DFT (r2SCAN) predicts that Ga₂HfTaN₅ [Pmc2₁] has a unit-cell volume (Z = 4) of 413.6 Å³.
DFT (r2SCAN) predicts that Ca₂Ir₂P [C2/c] has a unit-cell volume of 395.8 Å³ and a number of formula units Z of 4.
DFT (r2SCAN) predicts that TaNb₇Mo₄ [I4/mmm] has a unit-cell volume of 410.6 Å³ and a number of formula units Z of 2.
DFT (r2SCAN) gives type-II clathrate germanium [Fd3̄m] a unit-cell volume of 3546 Å³ and a number of atoms in the cell of 136.
PET-OMAD-S (machine-learned potential) predicts that Hf₂Al₃C₄ [P6₃/mmc] has a unit-cell volume (Z = 2) of 209.4 Å³.
DFT (r2SCAN) gives Sr₂H₃Br [P3̄m1] a unit-cell volume of 108.4 Å³ and a number of atoms in the cell of 6.
DFT-LDA predicts that Ni [Im-3m] has a unit-cell volume (2 atoms) of 20.13 Å³.
r2SCAN+rVV10 predicts that K₃PrHo₂Te₆ [C2/m] has a unit-cell volume of 851.3 Å³ and a number of formula units Z of 2.
DFT-LDA predicts that In₂BSb₃ [I4̄m2] has a unit-cell volume (Z = 2) of 330.0 Å³.
DFT (r2SCAN) predicts that Y₆Ru₂In [Immm] has a unit-cell volume of 943.6 Å³, a number of atoms in the cell of 36 and a volume per atom of 26.21 Å³.
SevenNet-l3i5 (machine-learned potential) gives BaTiAs2 [P63/mmc] a unit-cell volume of 207.9 Å³ and a number of formula units Z of 2.
DFT (PBE) predicts that C15 TaCr₂ has a unit-cell volume of 333.1 Å³ and a number of atoms in the cell of 24.
DFT (PBEsol) predicts that defect chalcopyrite zinc indium selenide has a unit-cell volume (14 atoms) of 371.0 Å³.
DFT (r2SCAN) predicts that La₂IrPd₃Ge₄ [P4̄m2] has a unit-cell volume of 192.5 Å³ and a number of formula units Z of 1.
rMS-RPBEl predicts that Pt₇Sb [Fm3̄m] has a unit-cell volume (Z = 4) of 499.8 Å³.
SevenNet-0 (machine-learned potential) predicts that Rb₂K₃Cl₅ [C2/m] has a unit-cell volume of 597.6 Å³, a number of formula units Z of 2 and a volume per atom of 29.88 Å³.
DFT (r2SCAN) gives Cs₃Cu₂Br₉ [R3̄c] a unit-cell volume (hexagonal axes, Z = 6) of 2827 Å³.
r2SCAN+rVV10 gives Rb₂TlTaS₄ [Ama2] a unit-cell volume (Z = 4) of 971.2 Å³.
rev-vdW-DF2 gives InB₂N₃ [P6₃/mmc] a unit-cell volume of 147.2 Å³ and a number of formula units Z of 2.
DFT (PBEsol) predicts that LiBa₂AgP₂ [P6̄m2] has a unit-cell volume (6 atoms) of 150.3 Å³.
DFT (PBEsol) gives HfZr₂GeO₈ [Pmm2] a unit-cell volume (12 atoms) of 129.6 Å³.
DFT (r2SCAN) predicts that K2ZnSi [Cmcm] has a unit-cell volume of 488.2 Å³ and a number of atoms in the cell of 16.
DFT-LDA gives PdCu₄Sb [F4̄3m] a unit-cell volume of 315.7 Å³ and a number of atoms in the cell of 24.
vdW-DF3-opt2 predicts that tetragonal CsAuCl₃ perovskite [I4/mmm] has a unit-cell volume of 584.6 Å³ and a number of atoms in the cell of 20.